PuNa3O4 (No. 69), +3.6% biaxial strain in the (001) plane
functional: SOGGA
net spin moment: 0.38 μB per atom

amorphous Si–Te (31 at.% Si and 69 at.% Te)
functional: r²SCAN with HSE06's shift
remark: a learned potential made the glass
refractive index at 1550 nm: 2.976

RuMnSrGe2 (No. 119)
functional: r²SCAN
imaginary part of the interband dielectric function at 3 eV: 13
imaginary part of the interband dielectric function at 5 eV: 6.6

IrLaSiP (No. 129), Mössbauer hyperfine parameters of 193Ir
functional: r²SCAN
δIS (Ir, rel. to Ir metal): -0.11 mm/s